Calculations on Y2Ta2C3 (C2/m) with r2SCAN yield a volume of the unit cell (14 atoms) of 217.7 Å³ and a volume per atom of 15.55 Å³.